r2SCAN run on Sc6CBi2 (Fm-3m, cubic) finished: Sc–C nearest-neighbor distance = 2.27 Å, Sc–Bi nearest-neighbor distance = 3.23 Å
r2SCAN run on V2Fe3Ru3 (R3m, rhombohedral) finished: first-neighbor distance r(Fe–Fe) = 2.52 Å, Fe–Ru nearest-neighbor distance = 2.52 Å, V–Ru nearest-neighbor distance = 2.53 Å, V–Fe nearest-neighbor distance = 2.54 Å
r2SCAN run on Pd2PtAg (R3m) finished: first-neighbor distance r(Ag–Ag) = 2.78 Å, first-neighbor distance r(Pd–Pd) = 2.78 Å, first-neighbor distance r(Pt–Pt) = 2.78 Å
r2SCAN+rVV10 run on Pb15TiO17 (Pmm2, orthorhombic) finished: Ti–O nearest-neighbor distance = 1.73 Å, Pb–O nearest-neighbor distance = 2.29 Å
r2SCAN run on Sc3Fe2Si3 (Cmcm, orthorhombic) finished: Fe–Si nearest-neighbor distance = 2.29 Å, Sc–Si nearest-neighbor distance = 2.74 Å
r2SCAN run on YAu2Ga2 (P4/nmm) finished: Au–Ga nearest-neighbor distance = 2.46 Å, Y–Ga nearest-neighbor distance = 3.26 Å
r2SCAN run on MgCuAgAu (P4/nmm) finished: Cu–Au nearest-neighbor distance = 2.67 Å, Mg–Cu nearest-neighbor distance = 2.74 Å, first-neighbor distance r(Ag–Ag) = 2.82 Å
r2SCAN+U run on FeVO4 (iron vanadate) (Cmcm, orthorhombic) finished: V–O nearest-neighbor distance = 1.66 Å, Fe–O nearest-neighbor distance = 1.98 Å
r2SCAN run on TlBe2F5 (C2/c) finished: Be–F nearest-neighbor distance = 1.50 Å, Tl–F nearest-neighbor distance = 2.84 Å
r2SCAN run on Zr3Rh2PdZnIn2 (Amm2, orthorhombic) finished: Pd–Zn nearest-neighbor distance = 2.55 Å, Pd–In nearest-neighbor distance = 2.69 Å, Rh–Zn nearest-neighbor distance = 2.69 Å, Zr–Rh nearest-neighbor distance = 2.75 Å
r2SCAN run on SrLa2P2N6 (P-1) finished: P–N nearest-neighbor distance = 1.56 Å, Sr–N nearest-neighbor distance = 2.53 Å, La–N nearest-neighbor distance = 2.57 Å
r2SCAN run on Ti3Ru2 (P4/mmm, tetragonal) finished: Ti–Ru nearest-neighbor distance = 2.64 Å, first-neighbor distance r(Ti–Ti) = 2.84 Å